r²SCAN+rVV10 gives Ba2CuAuAs2 (P-6m2) an energy above hull of 16 meV/atom, a cohesive energy of 4.07 eV/atom, a states at Fermi level of 0.07 per eV per atom, an unenhanced Sommerfeld coefficient of 0.96 mJ/(mol K²), a density of 7.29 g/cm³ and a formation energy with spin-orbit coupling of -0.984 eV/atom.

r2SCAN meta-GGA predicts that V6PtIn (Pm-3) has an energy above hull of 100 meV/atom, a cohesive energy of 4.71 eV/atom, a states at Fermi level of 0.97 per eV per atom, an unenhanced Sommerfeld coefficient of 18.40 mJ/(mol K²), a density of 8.76 g/cm³ and a formation energy with spin-orbit coupling of -0.207 eV/atom.

r²SCAN+rVV10 predicts that Ba5Sn2Bi5 (C2/m) has an energy above hull of 68 meV/atom, a cohesive energy of 3.45 eV/atom, a states at Fermi level of 0.32 per eV per atom, an unenhanced Sommerfeld coefficient of 9.0 mJ/(mol K²), a density of 6.95 g/cm³ and a formation energy with spin-orbit coupling of -0.877 eV/atom.

r²SCAN+rVV10 gives KCe2Se3 (P6_3/mmc) an energy above hull of 18 meV/atom, a cohesive energy of 5.00 eV/atom, a states at Fermi level of 0.39 per eV per atom, an unenhanced Sommerfeld coefficient of 5.52 mJ/(mol K²) and a density of 5.18 g/cm³.

r2SCAN meta-GGA predicts that Sr2MgNi3As4 (P-4m2) has an energy above hull of 80 meV/atom, a cohesive energy of 3.83 eV/atom, a states at Fermi level of 0.40 per eV per atom, an unenhanced Sommerfeld coefficient of 9.3 mJ/(mol K²) and a density of 6.09 g/cm³.

r2SCAN meta-GGA predicts that TaNi4Pd (F-43m) has an energy above hull of 0.0 meV/atom, a cohesive energy of 5.42 eV/atom, a states at Fermi level of 0.52 per eV per atom, an unenhanced Sommerfeld coefficient of 7.38 mJ/(mol K²), a density of 11.98 g/cm³ and a formation energy with spin-orbit coupling of -0.305 eV/atom.

r2SCAN meta-GGA gives V6Cr2Ga (C2/m) an energy above hull of 96 meV/atom, a cohesive energy of 4.24 eV/atom, a states at Fermi level of 0.88 per eV per atom, an unenhanced Sommerfeld coefficient of 18.63 mJ/(mol K²) and a density of 6.64 g/cm³.

r2SCAN meta-GGA gives MoRu6Al5 (Cmmm) an energy above hull of 0.0 meV/atom, a cohesive energy of 5.78 eV/atom, a states at Fermi level of 0.54 per eV per atom, an unenhanced Sommerfeld coefficient of 15.1 mJ/(mol K²) and a density of 8.57 g/cm³.

r2SCAN meta-GGA predicts that ThSc4Mg3 (P4/mmm) has an energy above hull of 2 meV/atom, a cohesive energy of 3.43 eV/atom, a states at Fermi level of 1.01 per eV per atom, an unenhanced Sommerfeld coefficient of 19.04 mJ/(mol K²), a density of 4.10 g/cm³ and a formation energy with spin-orbit coupling of -0.033 eV/atom.

r2SCAN meta-GGA predicts that A15 Nb3Pt has an energy above hull of 0.0 meV/atom, a cohesive energy of 6.70 eV/atom, a states at Fermi level of 1.36 per eV per atom, an unenhanced Sommerfeld coefficient of 12.80 mJ/(mol K²), a density of 11.38 g/cm³ and a formation energy with spin-orbit coupling of -0.467 eV/atom. As measured, Nb3Pt (Pm-3n) has a density of 11.5 g/cm³.

r²SCAN+rVV10 gives BaAg8Te6 (R-3) an energy above hull of 84 meV/atom, a cohesive energy of 3.11 eV/atom, a states at Fermi level of 0.58 per eV per atom, an unenhanced Sommerfeld coefficient of 20.6 mJ/(mol K²), a density of 6.95 g/cm³ and a formation energy with spin-orbit coupling of -0.273 eV/atom.

r2SCAN meta-GGA predicts that Mn2Ni9Ir (P4/mmm) has an energy above hull of 17 meV/atom, a cohesive energy of 4.75 eV/atom, a states at Fermi level of 0.64 per eV per atom, an unenhanced Sommerfeld coefficient of 18.1 mJ/(mol K²), a density of 10.09 g/cm³ and a formation energy with spin-orbit coupling of -0.131 eV/atom.

r2SCAN meta-GGA gives La3Cu2Zn7 (R-3m) an energy above hull of 57 meV/atom, a cohesive energy of 2.79 eV/atom, a states at Fermi level of 0.58 per eV per atom, an unenhanced Sommerfeld coefficient of 16.3 mJ/(mol K²) and a density of 7.35 g/cm³.

r²SCAN+rVV10 predicts that Sr6AuAs2N (P2_1/c) has an energy above hull of 101 meV/atom, a cohesive energy of 3.61 eV/atom, a states at Fermi level of 0.13 per eV per atom, an unenhanced Sommerfeld coefficient of 3.1 mJ/(mol K²), a density of 4.88 g/cm³ and a formation energy with spin-orbit coupling of -0.975 eV/atom.

r2SCAN meta-GGA gives PdAsSe (P2_13) an energy above hull of 0.0 meV/atom, a cohesive energy of 3.55 eV/atom, a states at Fermi level of 0.52 per eV per atom, an unenhanced Sommerfeld coefficient of 3.66 mJ/(mol K²) and a density of 7.46 g/cm³. Measurements on PdAsSe (kalungaite, Pa-3) find a density of 7.59 g/cm³ (calculated from X-ray cell, natural mineral).

r2SCAN meta-GGA gives ZrPd6Zn5 (Cmmm) an energy above hull of 27 meV/atom, a cohesive energy of 3.74 eV/atom, a states at Fermi level of 0.28 per eV per atom, an unenhanced Sommerfeld coefficient of 7.8 mJ/(mol K²) and a density of 9.95 g/cm³.

r²SCAN+rVV10 gives ordered Ba1.5Sr0.5Pt (C2/m) an energy above hull of 14 meV/atom, a cohesive energy of 4.13 eV/atom, a states at Fermi level of 0.42 per eV per atom, an unenhanced Sommerfeld coefficient of 2.94 mJ/(mol K²), a density of 5.76 g/cm³ and a formation energy with spin-orbit coupling of -0.605 eV/atom.

r2SCAN meta-GGA gives CoPt9Cu2 (P4/mmm) an energy above hull of 1 meV/atom, a cohesive energy of 5.44 eV/atom, a states at Fermi level of 0.79 per eV per atom, an unenhanced Sommerfeld coefficient of 22.3 mJ/(mol K²), a density of 18.6 g/cm³ and a formation energy with spin-orbit coupling of -0.124 eV/atom.

r2SCAN meta-GGA gives Ba2Pd6PtGe (C2/m) an energy above hull of 48 meV/atom, a cohesive energy of 4.38 eV/atom, a states at Fermi level of 0.29 per eV per atom, an unenhanced Sommerfeld coefficient of 6.8 mJ/(mol K²), a density of 9.01 g/cm³ and a formation energy with spin-orbit coupling of -0.547 eV/atom.

r2SCAN meta-GGA predicts that HfZrS3 (C2/m) has an energy above hull of 8 meV/atom, a cohesive energy of 6.00 eV/atom, a states at Fermi level of 0.43 per eV per atom, an unenhanced Sommerfeld coefficient of 5.10 mJ/(mol K²), a density of 6.02 g/cm³ and a formation energy with spin-orbit coupling of -1.816 eV/atom.

r²SCAN+rVV10 gives La3MgO (Imm2) an energy above hull of 105 meV/atom, a cohesive energy of 4.70 eV/atom, a states at Fermi level of 0.96 per eV per atom, an unenhanced Sommerfeld coefficient of 11.35 mJ/(mol K²) and a density of 5.28 g/cm³.

r2SCAN meta-GGA gives Ba3TaNb4O15 (P4/mbm) an energy above hull of 0.0 meV/atom, a cohesive energy of 6.74 eV/atom, a states at Fermi level of 0.08 per eV per atom, an unenhanced Sommerfeld coefficient of 4.4 mJ/(mol K²), a density of 6.28 g/cm³ and a formation energy with spin-orbit coupling of -3.153 eV/atom.

r2SCAN meta-GGA predicts that Cr4ZnGeN2 (P-6m2) has an energy above hull of 102 meV/atom, a cohesive energy of 3.96 eV/atom, a states at Fermi level of 0.54 per eV per atom, an unenhanced Sommerfeld coefficient of 10.16 mJ/(mol K²) and a density of 6.62 g/cm³.

r2SCAN meta-GGA predicts that CaNi3P2 (C2/m) has an energy above hull of 36 meV/atom, a cohesive energy of 4.60 eV/atom, a states at Fermi level of 0.52 per eV per atom, an unenhanced Sommerfeld coefficient of 7.32 mJ/(mol K²) and a density of 5.62 g/cm³.

r2SCAN meta-GGA predicts that La3Cu4Ge4 (Immm) has an energy above hull of 0.0 meV/atom, a cohesive energy of 4.58 eV/atom, a states at Fermi level of 0.38 per eV per atom, an unenhanced Sommerfeld coefficient of 9.8 mJ/(mol K²) and a density of 7.18 g/cm³.

r2SCAN meta-GGA predicts that Zr2ZnGa (P2_1/m) has an energy above hull of 45 meV/atom, a cohesive energy of 4.41 eV/atom, a states at Fermi level of 0.79 per eV per atom, an unenhanced Sommerfeld coefficient of 7.40 mJ/(mol K²) and a density of 6.94 g/cm³.

r2SCAN meta-GGA predicts that TmRhAl (Pnma) has an energy above hull of 0.0 meV/atom, a states at Fermi level of 0.49 per eV per atom, an unenhanced Sommerfeld coefficient of 3.51 mJ/(mol K²) and a density of 9.01 g/cm³.

r2SCAN meta-GGA predicts that Ag3ZnIn8 (Pm-3m) has an energy above hull of 2 meV/atom, a cohesive energy of 2.49 eV/atom, a states at Fermi level of 0.34 per eV per atom, an unenhanced Sommerfeld coefficient of 9.7 mJ/(mol K²) and a density of 7.55 g/cm³.

r2SCAN meta-GGA gives TaIrZn (Cmcm) an energy above hull of 0.0 meV/atom, a cohesive energy of 6.02 eV/atom, a states at Fermi level of 0.41 per eV per atom, an unenhanced Sommerfeld coefficient of 2.91 mJ/(mol K²), a density of 15.49 g/cm³ and a formation energy with spin-orbit coupling of -0.517 eV/atom.

r2SCAN meta-GGA predicts that Ru5GaGe4 (P4/mmm) has an energy above hull of 22 meV/atom, a cohesive energy of 5.25 eV/atom, a states at Fermi level of 0.22 per eV per atom, an unenhanced Sommerfeld coefficient of 5.2 mJ/(mol K²) and a density of 10.6 g/cm³.

r2SCAN meta-GGA gives Sr2Ca17 (R-3m) an energy above hull of 99 meV/atom, a cohesive energy of 1.96 eV/atom, a states at Fermi level of 1.14 per eV per atom, an unenhanced Sommerfeld coefficient of 51.3 mJ/(mol K²) and a density of 1.58 g/cm³.

r2SCAN meta-GGA predicts that La3ZnIn2 (P4/mmm) has an energy above hull of 16 meV/atom, a cohesive energy of 3.55 eV/atom, a states at Fermi level of 0.70 per eV per atom, an unenhanced Sommerfeld coefficient of 9.90 mJ/(mol K²) and a density of 6.69 g/cm³.